Calculated properties

Calculations on Fe2TiSn (P4/mmm) with r2SCAN meta-GGA yield a Curie temperature of 871 K and a magnon bandwidth of 534 meV.
Calculations on KTlOsF6 (C2) with r2SCAN meta-GGA yield a Curie temperature of 0.29 K, a mean field temperature of 0.49 K, a Curie Weiss temperature of 0.49 K and a magnon bandwidth of 0.41 meV.
With r2SCAN meta-GGA, we obtain for CaFe2SnO6 (R3, no. 146) a Curie temperature of 570 K, a mean field temperature of 787 K, a Curie Weiss temperature of -782 K and a magnon bandwidth of 90 meV.
With r2SCAN meta-GGA, we obtain for CaPt2O6 (P-31m, no. 162) a Curie temperature of 244 K, a mean field temperature of 387 K, a Curie Weiss temperature of 387 K and a magnon bandwidth of 390 meV.
With r²SCAN+U, we obtain for Na3CrO4 (P2_1, no. 4) a Curie temperature of 4.4 K, a mean field temperature of 6.3 K, a Curie Weiss temperature of 6.3 K, a magnon bandwidth of 7.0 meV, a spin wave stiffness of 12 meV Å² and an exchange stiffness of 0.04 pJ/m.
With r2SCAN meta-GGA, we obtain for HfVIrAl (F-43m, no. 216) a Curie temperature of 612 K, a mean field temperature of 794 K, a Curie Weiss temperature of 794 K, a magnon bandwidth of 235 meV, a spin wave stiffness of 431 meV Å² and an exchange stiffness of 8.2 pJ/m.
With r2SCAN meta-GGA, we obtain for CsTi3F9 (C2/m) a Curie temperature of 142 K, a mean field temperature of 205 K, a Curie Weiss temperature of 205 K and a magnon bandwidth of 135 meV.
With r2SCAN meta-GGA, we obtain for Sr2NiFeO6 (Fm-3m, no. 225) a Curie temperature of 643 K, a mean field temperature of 745 K, a Curie Weiss temperature of 745 K and a magnon bandwidth of 120 meV.
Calculations on Ba4SrFe3O12 (Im-3m, no. 229) with r2SCAN meta-GGA yield a Curie temperature of 430 K, a mean field temperature of 620 K, a Curie Weiss temperature of 620 K and a magnon bandwidth of 163 meV.
Calculations on Y2WCrC3 (Cm, no. 8) with r2SCAN meta-GGA yield a Curie temperature of 189 K, a mean field temperature of 257 K, a Curie Weiss temperature of 257 K and a magnon bandwidth of 214 meV.